Simulation summary

Crystal & Symmetry & Functional & Result \\
\hline
TiRuTe & F-43m & r2SCAN meta-GGA & volume of the unit cell (Z = 4) 227.6 Å³ \\
SnTe & Pnma & r2SCAN+rVV10 & volume of the unit cell (8 atoms) 259.4 Å³; volume per atom 32.43 Å³ \\
LaBiPbSnO$_{6}$ & R3 & MACE-MPA-0 (machine-learned potential) & volume of the unit cell (hexagonal axes) 493.6 Å³; number of formula units Z 3 \\
Be5Si2N6 & C2/c & HSE06 hybrid DFT & volume of the unit cell (156 atoms) 1201 Å³ \\